cubic CdSe(110) on cubic CuI(110) | r2SCAN+rVV10 with dielectric-dependent hybrid r2SCAN band edges (remark: not checked against measurements) | valence offset (film less substrate): -0.72 eV | conduction offset (film less substrate): -1.90 eV
YPtSb(110) on GaAs(110) | r2SCAN+rVV10 with HSE06 band edges | valence offset (film less substrate): 0.893 eV | conduction offset (film less substrate): 0.230 eV
CoF₂(100) on AlInP₂(112) [zincblende (110)] | r2SCAN+rVV10 with HSE06 band edges | valence offset (film less substrate): -2.24 eV | conduction offset (film less substrate): 0.543 eV
Ba₂OTe(001) on SrO(100) | r2SCAN+rVV10 with HSE06 band edges | valence offset (film less substrate): 0.995 eV | conduction offset (film less substrate): -1.36 eV